{"formula": "Zn5Se2S2Te", "sg": "Imm2", "xc": "HSE06 hybrid DFT", "remark": "doubtful: it includes the strain energy of another functional's geometry", "alloy formation enthalpy from the Imm2 parent compounds Zn5Se4Te and Zn5S4Te [meV/atom]": 4.440}